Computed values

At the DFT (r2SCAN) level, La<sub>2</sub>Cu<sub>3</sub>Al<sub>5</sub> (Ibam, No. 72) shows a colour CIELAB (L*) of 77, a colour CIELAB (a*) of 2, a colour CIELAB (b*) of -3 and a colour CIELAB (C*) of 4.
At the DFT (r2SCAN) level, IrPdPt<sub>6</sub> (P4/mmm, No. 123) shows a colour CIELAB (L*) of 90, a colour CIELAB (a*) of 0.00, a colour CIELAB (b*) of 3 and a colour CIELAB (C*) of 3.